According to Boltzmann equation in r2SCAN, with Te's mass set to 32.1, Ag2BeSnTe4 (I-4) (temperature: 300, mass of: Te, mass: 32.1) has a relative coherence contribution to the lattice thermal conductivity at 300 K (BTE, r2SCAN, one element's mass changed) of 4.13 %, a four-phonon scattering fraction for heat-carrying modes at 300 K from the Boltzmann transport equation with r2SCAN and an altered atomic mass for one element of 22.4 %, a phonon mean free path at 50% cumulative lattice thermal conductivity at 300 K (BTE, r2SCAN, one element's mass changed) of 97.6 nm, a κ_L along a at 300 K (BTE, r2SCAN, one element's mass modified) of 1.85 W/mK, a r2SCAN lattice thermal conductivity κ_lat in the b direction at 300 K from the Boltzmann transport equation with one element's mass altered of 1.85 W/mK and a c-axis lattice thermal conductivity at 300 K from the Boltzmann transport equation in r2SCAN with the atomic mass of one element altered of 1.66 W/mK.